r2SCAN+rVV10 predicts that Cs3Au3As2 in R-3m has a crystallographic density Dx of 7.32 g/cm³ and a cohesion energy of 3.08 eV atom⁻¹.

r2SCAN+rVV10 gives ScTlF₄ in No. 127 a crystallographic density Dx of 5.53 g/cm³, an energy above the convex hull of competing phases of 36 meV/atom and a cohesion energy of 5.18 eV atom⁻¹.

r2SCAN+rVV10 gives SnLi₂Te₂ in No. 164 a crystallographic density Dx of 4.85 g/cm³, an energy above the convex hull of competing phases of 31 meV/atom and a cohesion energy of 3.13 eV atom⁻¹.

r2SCAN meta-GGA predicts that Ti5Be2B4 in Immm has a crystallographic density Dx of 3.92 g/cm³, an energy above the convex hull of competing phases of 289 meV/atom, a cohesion energy of 5.50 eV atom⁻¹ and an electronic DOS g(EF) of 0.29 per eV per atom.

DFT (PBE) predicts that PaB₂ in No. 191 has a crystallographic density Dx of 11.69 g/cm³, an energy above the convex hull of competing phases of -116 meV/atom, a cohesion energy of 7.15 eV atom⁻¹ and an electronic DOS g(EF) of 0.57 per eV per atom.

r2SCAN+D4 predicts that hexagonal Bi2Ge2Te5 in P-3m1 has a crystallographic density Dx of 6.98 g/cm³ and an electronic DOS g(EF) of 0.06 per eV per atom. As measured, it has a density of 7.244 g/cm³ (trigonal, from X-ray cell).

r2SCAN+rVV10 predicts that PbThLiSb in No. 129 has a crystallographic density Dx of 9.02 g/cm³, an energy above the convex hull of competing phases of -1 meV/atom, a cohesion energy of 4.17 eV atom⁻¹ and an electronic DOS g(EF) of 0.15 per eV per atom.

r2SCAN+U predicts that SnMnLiO₄ in No. 74 has a crystallographic density Dx of 5.02 g/cm³ and an energy above the convex hull of competing phases of 39 meV/atom.

r2SCAN+rVV10 gives CsP₅ in No. 44 (nonmagnetic calculation) a crystallographic density Dx of 2.46 g/cm³ and a cohesion energy of 3.32 eV atom⁻¹.

r2SCAN meta-GGA gives NaBaH3 in I4/mcm a crystallographic density Dx of 3.45 g/cm³, an energy above the convex hull of competing phases of 25 meV/atom and a cohesion energy of 2.50 eV atom⁻¹.

DFT (PBEsol) predicts that LiCoTe2 in R-3m has a crystallographic density Dx of 6.473 g/cm³, a mean nearest-neighbour (NN) spacing of 2.654 Å, an a-axis length of 3.778 Å, a lattice constant c of 19.99 Å and an average Te-site bond length (6 nearest neighbors) of 2.758 Å.

r2SCAN meta-GGA gives Nb₅Ba₂O₅N₄ in No. 123 a crystallographic density Dx of 6.67 g/cm³, a cohesion energy of 6.35 eV atom⁻¹ and an electronic DOS g(EF) of 0.254 per eV per atom.

r2SCAN meta-GGA predicts that RhMo₁₀V in No. 71 (nonmagnetic calculation) has a crystallographic density Dx of 10.07 g/cm³, a cohesion energy of 5.53 eV atom⁻¹ and an electronic DOS g(EF) of 0.727 per eV per atom.

r2SCAN+U+rVV10 predicts that ScMnO₃ in No. 160 has a crystallographic density Dx of 4.44 g/cm³. Experiment gives ScMnO3 (hexagonal, LuMnO3 type, P63cm) a density of 4.48 g/cm³ (X-ray).

r2SCAN meta-GGA gives Ni₄YKAs₄ in No. 123 a crystallographic density Dx of 6.09 g/cm³, a cohesion energy of 4.13 eV atom⁻¹ and an electronic DOS g(EF) of 0.49 per eV per atom.

r2SCAN+rVV10 gives ThYb in No. 123 a crystallographic density Dx of 10.96 g/cm³, a cohesion energy of 4.22 eV atom⁻¹ and an electronic DOS g(EF) of 1.068 per eV per atom.

r2SCAN meta-GGA gives Zn₃Cs₂N₂S in No. 9 a crystallographic density Dx of 4.34 g/cm³, an energy above the convex hull of competing phases of 48 meV/atom and a cohesion energy of 2.72 eV atom⁻¹.

r2SCAN meta-GGA predicts that ordered Cs₂Te₀.₅S₂.₅ in No. 1 has a crystallographic density Dx of 3.75 g/cm³, an energy above the convex hull of competing phases of 0 meV/atom and a cohesion energy of 2.98 eV atom⁻¹.

r2SCAN meta-GGA predicts that LiMn2Ir4Ga in R-3m has a crystallographic density Dx of 14.92 g/cm³, an energy above the convex hull of competing phases of 51 meV/atom, a cohesion energy of 5.32 eV atom⁻¹ and an electronic DOS g(EF) of 0.49 per eV per atom.

r2SCAN+rVV10 gives AlBiBr₆ in No. 146 a crystallographic density Dx of 4.78 g/cm³, an energy above the convex hull of competing phases of 13 meV/atom and a cohesion energy of 2.91 eV atom⁻¹.

r2SCAN meta-GGA gives BiGaPd₂Hf₂ in No. 115 a crystallographic density Dx of 11.34 g/cm³, an energy above the convex hull of competing phases of 35 meV/atom and a cohesion energy of 4.93 eV atom⁻¹.

r2SCAN meta-GGA gives YbAl2 in Fd-3m a crystallographic density Dx of 6.29 g/cm³, an energy above the convex hull of competing phases of -58 meV/atom, a cohesion energy of 3.56 eV atom⁻¹ and an electronic DOS g(EF) of 0.82 per eV per atom. Experiment gives it a density of 6.168 g/cm³ (X-ray density).

r2SCAN+U predicts that TaTiCa₂O₆ in No. 11 has a crystallographic density Dx of 5.64 g/cm³ and an energy above the convex hull of competing phases of -17 meV/atom.

DFT (PBE) predicts that Y4ScGe3 in P-31m has a crystallographic density Dx of 5.32 g/cm³, an energy above the convex hull of competing phases of -2 meV/atom, a cohesion energy of 4.85 eV atom⁻¹ and an electronic DOS g(EF) of 0.59 per eV per atom.